1. monoclinic LiCuZrS<sub>3</sub> (P2<sub>1</sub>/m, #11): HSE calculated least direct gap 1.34 eV, calculated band gap with spin-orbit coupling 1.12 eV